Crystal, Symmetry, Case, Theory, Remark, Result, experiment
BaNiO3, Pm-3m, -, PBEsol, doubtful, magnetic moment 0.23 μB/atom, -
SrOs2P2, I4/mmm, -, r²SCAN, -, λ_dip (reflectance) 540 nm; R_min at the reflectivity dip 32 %, -
AuBiF4, I4_1/amd, -, r²SCAN, -, E_f -1.78 eV per atom, -
Ti3Pd4, R-3, -, r²SCAN, -, E_f -0.56 eV per atom, -
Y3Rh2Ge4, C2/m, -, r²SCAN, -, density of electronic states at ε_F 0.51 per eV per atom, -
amorphous Ge39Si24Te37, -, -, r2SCAN with HSE06's shift, "a learned potential made the glass; this method failed a lab check: Tauc gap, between like materials", theoretical Tauc-plot optical bandgap 0.643 eV, -
cubic Ta3Al2C(110) on a cubic Co2MnSi(110) substrate, -, -, r2SCAN+rVV10, -, work of separation 3.83 J/m²; shortest interatomic distance across the interface 1.96 Å; contact potential difference Φ(film) − Φ(substrate) -0.548 eV, -
rubidium beryllium fluoroborate, R32, electrons in the conduction band, r2SCAN+SOC, -, "Seebeck coefficient (1e+18 cm⁻³ doping, 300 K) -417 μV/K; Seebeck coefficient (1e+19 cm⁻³ doping, 300 K) -226 μV/K; Seebeck coefficient (1e+20 cm⁻³ doping, 300 K) -75 μV/K", -
Ag3SeO3F3, R3, -, r²SCAN, -, elastic constant C15 -3.8 GPa, -
KAgThS3, Cmcm, -, r2SCAN+rVV10, -, nearest-neighbour Ag–S distance 2.49 Å; nearest-neighbour Th–S distance 2.81 Å; nearest-neighbour K–S distance 3.18 Å, -
Cu3AsP, I4mm, -, r2SCAN+rVV10, -, crystal density 6.60 g/cc; E_hull (compound itself excluded from the hull) 109 meV per atom; cohesive energy 3.76 eV per atom; total DOS at the Fermi energy 0.32 per eV per atom, -
Ti2GaN MAX phase, -, -, PBEsol, -, a 2.976 Å; lattice parameter c 13.21 Å, a = 3.004 Å (hexagonal)
Cu2MnGe, P4/mmm, -, r²SCAN, -, volume-specific absorption cross-section σ_abs/V of a small sphere in H₂O (400–700 nm) 16 μm²/μm³; volume-specific absorption cross-section σ_abs/V of a small sphere in H₂O (700–1350 nm) 4.2 μm²/μm³, -
C14H18N2O5Zn, C2/c, -, r2SCAN+rVV10, -, compression modulus 34 GPa, -
amorphous Ge35Sb7Se58, -, -, r2SCAN+rVV10, a learned potential made the glass, mass per unit volume 4.680 g/cc; Young's modulus (Y) 21.831 GPa; average number of nearest neighbors per atom 2.771; average bond length 2.472 Å; formation energy per atom -0.168 eV per atom, -
LaYRe2CSi2, Cm, -, PBEsol, -, mean atomic volume 17.6 Å³/atom, -
rock-salt lutetium monoselenide (100) surface, -, "top layer LuSe, then LuSe", r²SCAN, -, surface energy σ 0.42 J/m², -
PdSi/InAs(001) metal-semiconductor junction, -, -, r²SCAN, -, specific interfacial energy 0.64 J/m², -
lead(IV) oxide, I-42d, -, r²SCAN, -, crystal density 6.29 g/cc; E_hull (compound itself excluded from the hull) 377 meV per atom; cohesive energy 3.42 eV per atom, "PbO2 (P42/mnm): density = 9.643 g/cm³ (293 K), cohesive energy = 970.7 kJ/mol (298 K)"
La2O3 glass, -, "tin replacing lanthanum (Sn_La), mean over sites", r²SCAN, the same calculation in HSE06 failed its lab check; a learned potential made the glass, (+/0) charge transition level above the VBM 2.76 eV; (0/-) charge transition level above the VBM 1.44 eV; (+/-) charge transition level above the VBM 2.10 eV, -
Ba3PbCl4F4, P4mm, -, r²SCAN, -, EFG tensor eigenvalue V_zz for Pb 0.97 ×10²¹ V/m²; asymmetry parameter of the electric field gradient at Pb 0.00, -
C8H5ClN2O6, P-1, -, HSE06, -, theoretical E_gap 3.87 eV, -
Co5Al4Ge, P4/mmm, -, r2SCAN+DMFT at 600 K with a fixed double counting, -, share of the density of states projected onto magnetic ions at the poorer gap edge in dynamical mean-field theory (0 if there is no gap or a wide band sets it) 0.00 %, -
C7H15NaO7Te, P2_1, -, HSE06, -, theoretical minimum vertical gap between the valence and conduction bands 4.77 eV; theoretical E_g (with SOC) 4.42 eV; theoretical smallest direct gap including spin–orbit coupling (SOC) 4.77 eV, -
YHTe, P-6m2, -, r²SCAN, -, hole eff. mass (ab plane) 0.17 m_e; m_h* (∥ c) 1.0 m_e, -
Ti2CrMn2C2, I4/mmm, "double counting: fixed, bands: r2scan, kelvin: 600", "r2SCAN+DMFT at 600 K with a fixed double counting, paramagnetic", -, DMFT spectral gap in the paramagnetic state 0.0 eV; largest dynamically screened local magnetic moment along a single axis in the paramagnetic phase (DMFT) 0.60 μB; maximum DMFT instantaneous local moment √⟨m_z²⟩ 2.01 μB, -
CaMg2Au4, I4/mmm, -, r²SCAN, -, D(E_F) with spin-orbit interaction 0.25 per eV per atom, -
Sc4HfIn5, P4/mmm, -, r²SCAN, "metallic, and in good metals electrons carry most of the heat", bulk modulus divided by modulus of rigidity 1.66; P-wave velocity V_P 4.49 km s⁻¹; transverse sound velocity 2.59 km s⁻¹; Debye sound velocity v_D 2.88 km s⁻¹; Debye characteristic temperature 306 K; minimum lattice thermal conductivity κ_min 0.69 W/m-K, -
PbGe2Cl6, C2/c, -, r2SCAN+rVV10, -, average net Bader charge per Pb atom 1.32 e; average net Bader charge per Ge atom 1.16 e; average net Bader charge per Cl atom -0.61 e, -
RbMgScSe3, P21/m, -, r2SCAN+rVV10, -, average net Bader charge per Rb atom 0.82 e; average net Bader charge per Mg atom 1.63 e; average net Bader charge per Sc atom 1.81 e; average net Bader charge per Se atom -1.42 e, -
Cu2HfTe2S, C2/m, -, r2SCAN shifted to the HSE06 gap, -, theoretical absorption edge offset above E_g 0.35 eV; direct-transition absorption coefficient α(589 nm) 13 per μm; maximum theoretical PV efficiency for a 0.5-micrometer-thick absorber (direct absorption only) 8.1 %, -
Ta11Hf9.4Si9.1Zr1.9O68.5 glass, -, -, r2SCAN with HSE06's shift, a learned potential made the glass, theoretical Tauc-plot optical bandgap 5.13 eV; refractive index (633 nm) 1.908, -